At the rigid-ion Morse (force field) level, MgCoGeO4 (Imma, orthorhombic) shows a volume of the unit cell of 293.9 Å³ and a number of atoms in the cell of 28.

At the DFT (r2SCAN) level, Be3HgS3Se (P3m1, trigonal) shows a volume of the unit cell (Z = 1) of 140.8 Å³.

According to DFT (r2SCAN), OsOCl2 (Immm) has a volume of the unit cell (Z = 2) of 154.7 Å³.

According to HSE06+D3(BJ), Sn4Ta4TeSe3 (I4mm) has a volume of the unit cell of 514.2 Å³ and a number of atoms in the cell of 24.

At the DFT (PBE) level, HgCd2Zn2S5 (R3m, rhombohedral) shows a volume of the unit cell (hexagonal axes) of 714.4 Å³ and a number of formula units Z of 3.

At the r²SCANh level, Co3TaSe4 (P-43m, cubic) shows a volume of the unit cell of 181.8 Å³ and a number of atoms in the cell of 8.

At the SevenNet-0 (machine-learned potential) level, Mn2FeGe3 (Cmmm) shows a volume of the unit cell (Z = 2) of 180.9 Å³ and a volume per atom of 15.08 Å³.

According to DFT (PBE), NaCu2O3 (Cmmm, orthorhombic) has a volume of the unit cell of 151.9 Å³ and a number of formula units Z of 2.

According to DFT (r2SCAN), TaNb2Zn (P4mm, tetragonal) has a volume of the unit cell (Z = 1) of 67.96 Å³.

At the r²SCAN+U+rVV10 level, CsCo4Cl8 (P3, trigonal) shows a volume of the unit cell of 325.7 Å³ and a number of atoms in the cell of 13.

At the PET-OMAD-S (machine-learned potential) level, CdZn2Se3 (I-4m2, tetragonal) shows a volume of the unit cell of 290.1 Å³ and a number of formula units Z of 2.

At the MS-B86bl level, TaMoPd2 (Cmmm, orthorhombic) shows a volume of the unit cell of 123.0 Å³ and a number of atoms in the cell of 8.

According to DFT (PBEsol), Li2SiTe3 (Imm2, orthorhombic) has a volume of the unit cell of 343.6 Å³, a number of atoms in the cell of 12 and a volume per atom of 28.63 Å³.

According to B3LYP, CaH4S2Br2 (C2/m, monoclinic) has a volume of the unit cell (Z = 2) of 464.5 Å³.

At the rev-vdW-DF2 level, W (Im-3m, cubic) shows a volume of the unit cell of 31.63 Å³ and a number of atoms in the cell of 2.

At the PET-OMat-S (machine-learned potential) level, Ti5Zn4Al (P4/mmm, tetragonal) shows a volume of the unit cell of 156.8 Å³ and a number of formula units Z of 1.

According to DFT (PBEsol), fcc Pd has a volume of the unit cell (4 atoms) of 58.30 Å³.

According to PET-OMAD-S+D3(BJ) (machine-learned potential), In2SeS (P-6m2, hexagonal) has a volume of the unit cell of 208.7 Å³, a number of atoms in the cell of 8 and a volume per atom of 26.08 Å³.

At the DFT (PBE) level, Ta4WHfC6 (P3m1, trigonal) shows a volume of the unit cell of 135.6 Å³, a number of formula units Z of 1 and a volume per atom of 11.30 Å³.

According to SCAN, YbPdIr (Imma) has a volume of the unit cell (12 atoms) of 204.4 Å³ and a volume per atom of 17.03 Å³.

At the DFT (PBEsol) level, tolovkite (IrSbS) (P213) shows a volume of the unit cell of 218.6 Å³, a number of formula units Z of 4 and a volume per atom of 18.21 Å³.

According to DFT (r2SCAN), HfCuZn4 (P4/mmm, tetragonal) has a volume of the unit cell (6 atoms) of 87.84 Å³.

According to MACE-MPA-0 (machine-learned potential), Ag2Se (Fm-3m, cubic) has a volume of the unit cell (12 atoms) of 266.3 Å³ and a volume per atom of 22.20 Å³.

According to DFT (r2SCAN), CaSn2Te3 (Immm, orthorhombic) has a volume of the unit cell (12 atoms) of 392.4 Å³.

At the DFT (r2SCAN) level, Ti5Sn4 (P63/mcm, hexagonal) shows a volume of the unit cell of 342.7 Å³, a number of atoms in the cell of 18 and a volume per atom of 19.04 Å³.

According to hybrid DFT (HSE06), Au2In2SeS3 (Cm, monoclinic) has a volume of the unit cell of 443.4 Å³ and a number of formula units Z of 2.

According to BLYP, Cd3As2 (I41/acd) has a volume of the unit cell (Z = 32) of 4672 Å³.

According to PBEsol+D3(BJ), CsCaBrCl2 (P4/mbm, tetragonal) has a volume of the unit cell of 298.5 Å³, a number of atoms in the cell of 10 and a volume per atom of 29.85 Å³.

At the PET-OMat-S (machine-learned potential) level, BaZn2Sn2 (P4/nmm, tetragonal) shows a volume of the unit cell (10 atoms) of 264.4 Å³.

At the DFT (PBE) level, CoAg (P4/mmm, tetragonal) shows a volume of the unit cell (Z = 1) of 29.06 Å³.

According to MACE-MPA-0 (machine-learned potential), Fe2Co3Ni3 (P-1, triclinic) has a volume of the unit cell (8 atoms) of 89.68 Å³.

According to SCAN, AlB2-type ZrB2 (P6/mmm, hexagonal) has a volume of the unit cell (Z = 1) of 30.71 Å³.